DFT results

| Formula | Symmetry | Theory | Result |
|---|---|---|---|
| ErPdBi | F-43m | DFT (PBEsol) | unit cell volume 292.9 Å³; number of atoms in the cell 12; volume per atom 24.41 Å³ |
| Ti2MnRh2AuGa2 | P-4m2 | r2SCAN meta-GGA | unit cell volume (Z = 1) 113.4 Å³ |
| MnNiZn | P4mm | DFT (PBE) | unit cell volume (Z = 4) 152.6 Å³ |
| MgGeN2 | P3m1 | r2SCAN meta-GGA | unit cell volume (4 atoms) 47.70 Å³ |
| Ca2Co2SiN | Immm | MACE-MPA-0 (machine-learned potential) | unit cell volume (12 atoms) 195.1 Å³ |
| orthorhombic BaCl2 | Pnma | PET-MAD-S 1.6+D3(BJ) (machine-learned potential) | unit cell volume (Z = 4) 349.1 Å³; volume per atom 29.09 Å³ |
| Ga4Al2P3N3 | C222 | PET-OMAD-S+D3(BJ) (machine-learned potential) | unit cell volume (24 atoms) 351.8 Å³ |
| MoVSi | Pnma | r2SCAN meta-GGA | unit cell volume 164.6 Å³; number of formula units Z 4; volume per atom 13.71 Å³ |